With dielectric-dependent PBE0, we obtain for the a-Hf0.8Al0.2O1.9/germanium interface (remark: a learned potential made the glass; this method failed its lab check) a calculated insulator gap of 6.390 eV.